## Cu3AsTe2Se2 (C2)
r²SCAN results
average Te-site bond length (4 nearest neighbors): 2.579 Å